First-principles data

CsPt3Bi3 [P-3m1, No. 164]
functional: r2SCAN+rVV10
unit-cell volume (7 atoms): 232.8 Å³